First-principles data

Calculations on a (0 1 0)-oriented surface of monoclinic Zr5CaN6 in C2/m (9.7 Å film) with PBEsol (remark: doubtful) yield a density of states within about 0.2 eV of the Fermi level of 0.352 states/eV per atom.
Calculations on orthorhombic MgTi2O5(110)/orthorhombic GeAsSe(001) with r²SCAN+rVV10 with HSE06 band edges yield a valence offset (film less substrate) of -1.43 eV and a conduction offset (film less substrate) of 0.74 eV.